Computed values

crystal	space group	theory	formation energy relative to the convex hull [meV atom⁻¹]	atomisation energy per atom [eV per atom]	density of states at the Fermi level [per eV per atom]	bare Sommerfeld coefficient [mJ/(mol K²)]	ρ [g/cm^3]
AgCu2GaS4	Pmn21	r²SCAN	51	3.58	0.75	14.24	4.67